First-principles data

| compound | symmetry | method | remark | result |
|---|---|---|---|---|
| HfSi5N8 | I-4, #82 | PET-OMat-S (machine-learned potential) | - | unit cell volume (28 atoms) 299.1 Å³; volume per atom 10.68 Å³ |
| C14 YOs2 | P63/mmc | r²SCAN+D3 | - | volume of the unit cell (12 atoms) 212.3 Å³ |
| Fe2RhPd3Ni2 intermetallic | Pmmm, #47 | MACE-MPA-0 (machine-learned potential) | - | unit cell volume (Z = 1) 108.4 Å³ |
| LuCr4Cm3O12 | Pm | r²SCAN+U | - | unit cell volume (20 atoms) 226.0 Å³ |
| trigonal Se | P3221 | BLYP | it relaxed far from the starting structure | cell volume (3 atoms) 356.0 Å³ |
| HfNbVN3 (hafnium niobium vanadium nitride) | P312, #149 | HISS | - | unit cell volume 130.1 Å³; number of formula units Z 2 |
| La6Pb3O2 (lanthanum lead oxide) | I4/mmm, #139 | TM | - | cell volume V (22 atoms) 639.9 Å³; volume per atom 29.08 Å³ |
| rutile hafnium oxide | - | DFT (LDA) | - | unit cell volume (6 atoms) 72.34 Å³ |
| InGeTe2 | R-3m | DFT (r2SCAN) | - | cell volume (hexagonal axes, 12 atoms) 340.1 Å³ |
| InGa2AlP4 (indium gallium aluminum phosphide) | P3m1, #156 | r²SCAN+D3(BJ) | - | unit cell volume 170.6 Å³; number of formula units Z 1; volume per atom 21.33 Å³ |
| ordered CuGa0.25Al1.75 | R3m, #160 | DFT (PBEsol) | - | unit cell volume (hexagonal axes, 36 atoms) 563.4 Å³ |
| IrSn2 intermetallic | Fm-3m, #225 | r²SCAN0 | - | unit cell volume 251.0 Å³; number of formula units Z 4 |